Calculated properties

* BiPaO₄ (#141): r²SCAN hole mass (in the ab plane) 0.67 m_e, hole mass (along c) 10 m_e
* L-Mg₂NF: r²SCAN hole mass (in the ab plane) 5.1 m_e, hole mass (along c) 0.79 m_e
* CaCd5Cl12 (C2/m): r2SCAN+rVV10 hole mass (at 3° from c) 5.3 m_e, hole mass (at 3° from the normal to the bc plane) 6.9 m_e, hole mass (along b) 7.3 m_e
* SrCo₂V₂O₈ (#110): r2SCAN+U hole mass (in the ab plane) 21 m_e, hole mass (along c) 8.7 m_e